- Al2GeSe [I-42d], external pressure of 4 GPa: GW (G0W0 from PBEsol) computed energy gap 1.7 eV